Simulation summary

| Crystal | Space group | System | Functional | Remark | Result |
|---|---|---|---|---|---|
| monoclinic Ag₃VO₄ | - | CB electrons | r2SCAN + SOC | The undoped crystal's own electrons and holes change the coefficient by 10 μV/K or more up to 10¹⁸ per cm³ at 900 K, and the second set's often at heavier doping and lower temperature too. Those values hang on the gap, and on giving electrons and holes the same relaxation time. r2SCAN usually makes a gap too narrow. HSE06 gives these bands a gap of 2.03 eV | highest power factor over relaxation time (300 K) 8.6 ×10¹⁰ W/(m K² s); highest power factor over relaxation time (600 K) 21 ×10¹⁰ W/(m K² s); highest power factor over relaxation time (900 K) 32 ×10¹⁰ W/(m K² s) |
| Na4SnO3 | Cc | electrons | HSE06 + SOC | - | highest power factor over relaxation time (300 K) 7.2 ×10¹⁰ W/(m K² s); highest power factor over relaxation time (600 K) 15 ×10¹⁰ W/(m K² s); highest power factor over relaxation time (900 K) 22 ×10¹⁰ W/(m K² s) |
| K₂YF₅ | Pnma | CB electrons | HSE06 + SOC | - | highest power factor over relaxation time (300 K) 3.1 ×10¹⁰ W/(m K² s) |
| Pd3Ga7 | Im-3m | holes | r2SCAN + SOC | The undoped crystal's own electrons and holes change the coefficient by 10 μV/K or more up to 10²¹ per cm³ at 300 K, up to 10²¹ at 600 K and up to 10²¹ at 900 K, and the second set's often at heavier doping and lower temperature too. Those values hang on the overlap, and on giving electrons and holes the same relaxation time. HSE06 gives these bands no gap | highest power factor over relaxation time (300 K) 0.25 ×10¹⁰ W/(m K² s); highest power factor over relaxation time (600 K) 0.50 ×10¹⁰ W/(m K² s); highest power factor over relaxation time (900 K) 1.3 ×10¹⁰ W/(m K² s) |
| KSbP₂S₆ | P2₁ | CB electrons | HSE06 + SOC | - | highest power factor over relaxation time (300 K) 5.7 ×10¹⁰ W/(m K² s); highest power factor over relaxation time (600 K) 9.0 ×10¹⁰ W/(m K² s); highest power factor over relaxation time (900 K) 9.8 ×10¹⁰ W/(m K² s) |
| Lu₃ScO₆ | R3̄ | holes | r2SCAN + SOC | The holes are so heavy that they may hop rather than move in bands, which the calculation assumes | highest power factor over relaxation time (300 K) 4.7 ×10¹⁰ W/(m K² s); highest power factor over relaxation time (600 K) 5.2 ×10¹⁰ W/(m K² s); highest power factor over relaxation time (900 K) 5.0 ×10¹⁰ W/(m K² s) |
| alpha-Hg2MoO4 | C2/c | holes | HSE06 + SOC | - | highest power factor over relaxation time (with a coefficient of at least 100 microvolt per K, 300 K) 11 ×10¹⁰ W/(m K² s) |
| CaZn₂F₆ | P3̄1m | CB electrons | r2SCAN + SOC | - | highest power factor over relaxation time (300 K) 3.1 ×10¹⁰ W/(m K² s); highest power factor over relaxation time (600 K) 8.6 ×10¹⁰ W/(m K² s); highest power factor over relaxation time (900 K) 16 ×10¹⁰ W/(m K² s) |
| Zn₄Te₃Se | P4̄3m | CB electrons | HSE06 + SOC | - | highest power factor over relaxation time (300 K) 2.9 ×10¹⁰ W/(m K² s); highest power factor over relaxation time (600 K) 8.7 ×10¹⁰ W/(m K² s); highest power factor over relaxation time (900 K) 16 ×10¹⁰ W/(m K² s) |
| stannite Cu₂BeSnS₄ | - | holes | r2SCAN + SOC | The undoped crystal's own electrons and holes change the coefficient by 10 μV/K or more up to 10¹⁹ per cm³ at 600 K and up to 10²⁰ at 900 K, and the second set's often at heavier doping and lower temperature too. Those values, of which some even have their sign reversed, hang on the gap, and on giving electrons and holes the same relaxation time. r2SCAN usually makes a gap too narrow. HSE06 gives these bands a gap of 1.16 eV | highest power factor over relaxation time (300 K) 9.5 ×10¹⁰ W/(m K² s); highest power factor over relaxation time (600 K) 34 ×10¹⁰ W/(m K² s); highest power factor over relaxation time (900 K) 58 ×10¹⁰ W/(m K² s) |
| cubic SrTiO₃ | Pm3̄m | holes | r2SCAN + SOC | - | highest power factor over relaxation time (300 K) 32 ×10¹⁰ W/(m K² s); highest power factor over relaxation time (600 K) 67 ×10¹⁰ W/(m K² s); highest power factor over relaxation time (900 K) 92 ×10¹⁰ W/(m K² s) |
| Ba₂SrHf₂O₇ | I4/mmm | holes | HSE06 + SOC | - | highest power factor over relaxation time (300 K) 25 ×10¹⁰ W/(m K² s); highest power factor over relaxation time (600 K) 38 ×10¹⁰ W/(m K² s); highest power factor over relaxation time (900 K) 44 ×10¹⁰ W/(m K² s) |